DFT results

r2SCAN+rVV10 shifted to the HSE06 gap predicts that Cd3Te2Se [Cc] has a refractive index at 589 nm at 4° to the c axis of 2.88, a refractive index at 589 nm nearly normal to the bc plane of 2.89 and a refractive index n along [010] at λ = 589 nm of 2.90.

r2SCAN shifted to the HSE06 gap predicts that infinite-layer CaCuO2 has a n⊥c (λ = 589 nm) of 3.06 and a refractive index along the c axis at 589 nm of 1.98.

r2SCAN+rVV10 shifted to the HSE06 gap predicts that TaIBr3 [Immm] has an index of refraction along a at a wavelength of 589 nm of 2.78, a refractive index n along [010] at λ = 589 nm of 2.76 and a refractive index along the c axis at 589 nm of 2.41.

r2SCAN+rVV10 shifted to the HSE06 gap gives C10H9NO3 [P-1] a refractive index at 589 nm at 30° to the c axis of 1.55, a refractive index at 589 nm in a direction 25° from the b axis of 1.87 and a principal refractive index at 589 nm (27° from a) of 1.91.

r2SCAN shifted to the HSE06 gap predicts that FrPb(CO3)F [P-6m2] has a n⊥c (λ = 589 nm) of 1.87 and a refractive index along the c axis at 589 nm of 1.74.

r2SCAN shifted to the HSE06 gap + SOC gives RbBiTeSe [R3m] a n⊥c (λ = 589 nm) of 3.87 and a refractive index along the c axis at 589 nm of 3.65.

r2SCAN shifted to the HSE06 gap + SOC predicts that Rb2NaI3 [Immm] has an index of refraction along a at a wavelength of 589 nm of 1.78, a refractive index n along [010] at λ = 589 nm of 1.79 and a refractive index along the c axis at 589 nm of 1.79.

r2SCAN+rVV10 shifted to the HSE06 gap predicts that Ag3Sc3ZrTe8 [R-3m] has a n⊥c (λ = 589 nm) of 4.02 and a refractive index along the c axis at 589 nm of 3.88.

r2SCAN shifted to the HSE06 gap gives NaZn3F7 [C2/c] a refractive index at 589 nm at 59° to the c axis of 1.47, a refractive index n along [010] at λ = 589 nm of 1.48 and a principal refractive index at 589 nm (26° from a) of 1.49.

r2SCAN+U shifted to the HSE06 gap predicts that NaIn2WF8 [C2/m] has a refractive index at 589 nm at 3° to the c axis of 0.00, a refractive index at 589 nm nearly normal to the bc plane of 1.43 and a refractive index n along [010] at λ = 589 nm of 1.67.

r2SCAN+rVV10 shifted to the HSE06 gap predicts that FrLiZnSe2 [I-4m2] has a n⊥c (λ = 589 nm) of 2.37 and a refractive index along the c axis at 589 nm of 2.31.

r2SCAN+rVV10 shifted to the HSE06 gap gives PtO2 [R-3m] a n⊥c (λ = 589 nm) of 2.76 and a refractive index along the c axis at 589 nm of 2.08.

r2SCAN+rVV10 shifted to the HSE06 gap gives Na4SrAs2 [R-3m] a n⊥c (λ = 589 nm) of 3.21 and a refractive index along the c axis at 589 nm of 3.29.

r2SCAN+rVV10 shifted to the HSE06 gap predicts that C16H10Cl2N2O4 [P21/c] has an index of refraction along a at a wavelength of 589 nm of 0.34, a refractive index n along [010] at λ = 589 nm of 1.78 and a n(589 nm, E ⊥ ab) of 2.39.

r2SCAN+rVV10 shifted to the HSE06 gap predicts that C26H24Cl2CoN4O8 [P-1] has a refractive index at 589 nm at 30° to the c axis of 1.64, a refractive index at 589 nm in a direction 38° from the b axis of 1.69 and a principal refractive index at 589 nm (30° from a) of 1.89.

r2SCAN shifted to the HSE06 gap gives Gd6ZnSi2S14 [P3] a n⊥c (λ = 589 nm) of 2.70 and a refractive index along the c axis at 589 nm of 2.69.

In the lab, BiF3 (phase not stated) shows a refractive index of 1.74 (at 589 nm). r2SCAN shifted to the HSE06 gap predicts that BiF3 [Cmcm] has an index of refraction along a at a wavelength of 589 nm of 1.88, a refractive index n along [010] at λ = 589 nm of 1.84 and a refractive index along the c axis at 589 nm of 1.86.

r2SCAN+U shifted to the HSE06 gap gives MgNiMnO(PO4)2 [Pnma] an index of refraction along a at a wavelength of 589 nm of 1.97, a refractive index n along [010] at λ = 589 nm of 1.93 and a refractive index along the c axis at 589 nm of 1.95.

r2SCAN+rVV10 shifted to the HSE06 gap predicts that Rb2MoSe4 [Pnma] has an index of refraction along a at a wavelength of 589 nm of 3.78, a refractive index n along [010] at λ = 589 nm of 3.42 and a refractive index along the c axis at 589 nm of 3.87.

r2SCAN shifted to the HSE06 gap predicts that LiY3GeS7 [P63] has a n⊥c (λ = 589 nm) of 2.65 and a refractive index along the c axis at 589 nm of 2.69.

r2SCAN shifted to the HSE06 gap + SOC gives RaThSb2 [R-3m] a n⊥c (λ = 589 nm) of 3.50 and a refractive index along the c axis at 589 nm of 3.23.

r2SCAN+rVV10 shifted to the HSE06 gap predicts that C20H12FeN8Pd [P-1] has a refractive index at 589 nm in a direction 11° from the b axis of 1.79, a principal refractive index at 589 nm (45° from a) of 2.00 and a refractive index at 589 nm at 38° to the c axis of 2.33.

r2SCAN+U shifted to the HSE06 gap predicts that Na5CoF8 [Cmmm] has an index of refraction along a at a wavelength of 589 nm of 1.39, a refractive index n along [010] at λ = 589 nm of 1.37 and a refractive index along the c axis at 589 nm of 1.40.

r2SCAN+rVV10 shifted to the HSE06 gap predicts that Sr4BiTe2Br [I4/mmm] has a n⊥c (λ = 589 nm) of 2.87 and a refractive index along the c axis at 589 nm of 2.81.